DFT results

According to DFT-r2SCAN, Cl₆CrCs₂Sn (I4/mmm, No. 139) has a net moment of 4.0 μB/formula unit.
At the DFT-r2SCAN level, Hf3Mn2Ga6 (Pmmn) shows a total magnetic moment of 0.00 μB/formula unit.
According to r2SCAN+rVV10, Ca3AlAs3 (Pnma) has a total magnetic moment of 0.00 μB per formula unit.
According to DFT-PBEsol, Nb4VS8 (P63/mmc) (remark: the magnetic order is undecided) has a magnetic moment per formula unit of 1.60 μB.
At the DFT-r2SCAN level, BeH₆Li₂Mg (P1̄, No. 2) shows a magnetic moment of 0.00 μB/formula unit.
According to DFT-r2SCAN, AgAlSTe (I2₁2₁2₁, No. 24) has a net magnetic moment of 0.00 μB per formula unit.
According to r2SCAN+rVV10, BrCl₅Zr₂ (Amm2, No. 38) has a magnetic moment of 0.00 μB/formula unit.
According to DFT-r2SCAN, Nb2WO8 (Cm) has a net magnetic moment of 0.00 μB per formula unit.
At the DFT-HSE06 level, Ti2Pd2Sn (R-3m) shows a magnetic moment per formula unit of 2.24 μB.
At the DFT-r2SCAN level, Y9Sn4Se10 (Cmmm) shows a magnetic moment per formula unit of 0.00 μB.
At the r2SCAN+rVV10 level, ClInS₂Sn (Pnma, No. 62) shows a total magnetic moment per formula unit of 0.00 μ_B.
According to r2SCAN+rVV10, Mg₄N₂S (Pnma, No. 62) has a magnetic moment of 0.00 μB per formula unit.
At the DFT-r2SCAN level, AgIn₂Na₂ (R3̄m, No. 166) shows a net magnetic moment of 0.00 μB per formula unit.
According to DFT-r2SCAN, S₃SeZn₄ (P4̄3m, No. 215) has a total magnetic moment of 0.00 μB per formula unit.
At the DFT (LDA) level, AgNi (P3̄m1, No. 164) (remark: doubtful; another spin order may be lower) shows a total spin moment of 0.5 μB per formula unit.
According to DFT-r2SCAN, Fe₂HfO₆Sr (R3, No. 146) has a magnetic moment per formula unit of 0.00 μB.
At the r2SCAN+D4 level, Se₄TaW (P2/m, No. 10) shows a total magnetic moment of 0.00 μB per formula unit.
At the r2SCAN+rVV10 level, F₃Hg₃O₂Tl (Cm, No. 8) shows a net moment per formula unit of 0.00 μB.
According to r2SCAN+rVV10, Cr₂S₆ScV (R3̄, No. 148) has a total magnetic moment per formula unit of 8.0 μ_B.
At the DFT-r2SCAN level, orthorhombic CoO₃Y shows a net magnetic moment of 0.00 μB per formula unit.
At the DFT-r2SCAN level, NScZr₃ (Pm3̄m, No. 221) shows a magnetic moment of 0.00 μB per formula unit.
According to r2SCAN+rVV10, TcGa2Sn (P-421m) has a total spin moment of 0.00 μB per formula unit.
At the r2SCAN+rVV10 level, Br₈Ga₂Mg (P3̄, No. 147) shows a total spin moment per formula unit of 0.00 μB.
At the B3LYP level, CKNO (R3m, No. 160) shows a net magnetic moment of 0.00 μB per formula unit.